{"compound": "NbPtB", "space_group": "No. 63", "method": "r²SCAN", "real part of the dielectric function at 633 nm": 7.4, "imaginary permittivity ε″ at 633 nm": 23}
{"compound": "La3Ga4Al7", "space_group": "No. 12", "method": "r²SCAN", "real part of the dielectric function at 633 nm": -7.1, "imaginary permittivity ε″ at 633 nm": 28}